Simulation summary

* RbK5O3 [R-3m]: r2SCAN cell volume (hexagonal axes, 54 atoms) 1254 Å³, volume per atom 23.22 Å³
* InBiSe3 [P21/m, No. 11]: r2SCAN+D3(BJ)-ATM unit cell volume 282.0 Å³, number of atoms in the cell 10